First-principles data

Within r2SCAN meta-GGA, U2ZrS5 (Pnma) (at 600 K) is found to have a median free path of the heat carriers of 20 nm, a median group velocity vg of the heat carriers of 2.1 km/s and a median phonon lifetime (heat-carrying modes) of 8.4 ps.

rhombohedral In2GaVO6 (R3, #146) (at 600 K) was studied in r²SCAN+U, where its median free path of the heat carriers equals 16 nm, its median group velocity vg of the heat carriers equals 3.2 km/s and its median phonon lifetime (heat-carrying modes) equals 4.6 ps.

Within r2SCAN meta-GGA, monoclinic Ca2RhSbO6 (P21/c, #14) (at 300 K) is found to have a median free path of the heat carriers of 33 nm, a median group velocity vg of the heat carriers of 3.6 km/s and a median phonon lifetime (heat-carrying modes) of 8.4 ps.

tetragonal zinc silicate (Zn2SiO4) (I-42m, #121) (at 600 K) was studied in r2SCAN meta-GGA, where its median free path of the heat carriers equals 51 nm, its median group velocity vg of the heat carriers equals 3.2 km/s and its median phonon lifetime (heat-carrying modes) equals 15 ps.

Within r²SCAN+U, delafossite platinum cobaltate (at 600 K) is found to have a median free path of the heat carriers of 64 nm, a median group velocity vg of the heat carriers of 3.6 km/s and a median phonon lifetime (heat-carrying modes) of 18 ps.

rhombohedral Cu2MgO4 (R3m, #160) (at 600 K) was studied in r2SCAN meta-GGA, where its median free path of the heat carriers equals 32 nm, its median group velocity vg of the heat carriers equals 3.6 km/s and its median phonon lifetime (heat-carrying modes) equals 7.5 ps.

Within r2SCAN meta-GGA, monoclinic ZnRuO4 (P2/c, #13) (at 600 K) is found to have a median free path of the heat carriers of 6.8 nm, a median group velocity vg of the heat carriers of 2.9 km/s and a median phonon lifetime (heat-carrying modes) of 2.1 ps.

Within r2SCAN meta-GGA, monoclinic gallium(III) selenide (at 300 K) is found to have a median free path of the heat carriers of 81 nm, a median group velocity vg of the heat carriers of 1.9 km/s and a median phonon lifetime (heat-carrying modes) of 39 ps.

monoclinic Sr3Ga2P4 (C2/c, #15) (at 600 K) was studied in r2SCAN meta-GGA, where its median free path of the heat carriers equals 17 nm, its median group velocity vg of the heat carriers equals 2.7 km/s and its median phonon lifetime (heat-carrying modes) equals 6.5 ps.

Within r²SCAN+rVV10, orthorhombic Ba2FeS3 (Pnma, #62) (at 300 K) is found to have a median free path of the heat carriers of 34 nm, a median group velocity vg of the heat carriers of 2.2 km/s and a median phonon lifetime (heat-carrying modes) of 14 ps.

Within r²SCAN+U, triclinic NiSeO2 (P1, #1) (at 600 K) is found to have a median free path of the heat carriers of 15 nm, a median group velocity vg of the heat carriers of 2.4 km/s and a median phonon lifetime (heat-carrying modes) of 5.2 ps.

Within r2SCAN meta-GGA, triclinic LaO2 (P-1, #2) (at 300 K) is found to have a median free path of the heat carriers of 20 nm, a median group velocity vg of the heat carriers of 2.6 km/s and a median phonon lifetime (heat-carrying modes) of 7.2 ps.

Within r2SCAN meta-GGA, hexagonal Nb3S4 (P63/m, #176) (at 600 K) is found to have a median free path of the heat carriers of 19 nm, a median group velocity vg of the heat carriers of 2.8 km/s and a median phonon lifetime (heat-carrying modes) of 6.5 ps.

Within r2SCAN meta-GGA, ZrAl3-type MnPd3 (at 300 K) is found to have a median free path of the heat carriers of 11 nm, a median group velocity vg of the heat carriers of 2.3 km/s and a median phonon lifetime (heat-carrying modes) of 4.5 ps.

Within r2SCAN meta-GGA, Ca8N4S (F-43m) (at 300 K) is found to have a median free path of the heat carriers of 33 nm, a median group velocity vg of the heat carriers of 3.4 km/s and a median phonon lifetime (heat-carrying modes) of 9.0 ps.

half-Heusler NbIrSn (at 300 K) was studied in r2SCAN meta-GGA, where its median free path of the heat carriers equals 78 nm, its median group velocity vg of the heat carriers equals 2.5 km/s and its median phonon lifetime (heat-carrying modes) equals 26 ps.

α-pentalithium gallate (at 300 K) was studied in r2SCAN meta-GGA, where its median free path of the heat carriers equals 47 nm, its median group velocity vg of the heat carriers equals 3.9 km/s and its median phonon lifetime (heat-carrying modes) equals 9.4 ps.

rhombohedral Rb2Zr3OF12 (R-3m, #166) (at 600 K) was studied in r2SCAN meta-GGA, where its median free path of the heat carriers equals 5.0 nm, its median group velocity vg of the heat carriers equals 2.2 km/s and its median phonon lifetime (heat-carrying modes) equals 1.8 ps.

tetragonal niobium oxyphosphate (NbO(PO4)) (P4/n, #85) (at 600 K) was studied in r2SCAN meta-GGA, where its median free path of the heat carriers equals 8.4 nm, its median group velocity vg of the heat carriers equals 3.5 km/s and its median phonon lifetime (heat-carrying modes) equals 2.6 ps.

Within r²SCAN+rVV10, hexagonal W2SeS3 (P-6m2, #187) (at 300 K) is found to have a median free path of the heat carriers of 330 nm, a median group velocity vg of the heat carriers of 2.8 km/s and a median phonon lifetime (heat-carrying modes) of 68 ps.

trigonal SrMnPtO6 (P312, #149) (at 600 K) was studied in r2SCAN meta-GGA, where its median free path of the heat carriers equals 9.6 nm, its median group velocity vg of the heat carriers equals 2.4 km/s and its median phonon lifetime (heat-carrying modes) equals 4.2 ps.

Within r2SCAN meta-GGA, La2MgZrO6 (P21/c) (at 600 K) is found to have a median free path of the heat carriers of 23 nm, a median group velocity vg of the heat carriers of 3.1 km/s and a median phonon lifetime (heat-carrying modes) of 6.2 ps.

olivine NaYGeO4 (at 300 K) was studied in r2SCAN meta-GGA, where its median free path of the heat carriers equals 29 nm, its median group velocity vg of the heat carriers equals 3.0 km/s and its median phonon lifetime (heat-carrying modes) equals 9.3 ps.

Within r2SCAN meta-GGA, rhombohedral AuGaS2 (R-3m, #166) (at 300 K) is found to have a median free path of the heat carriers of 63 nm, a median group velocity vg of the heat carriers of 2.8 km/s and a median phonon lifetime (heat-carrying modes) of 22 ps.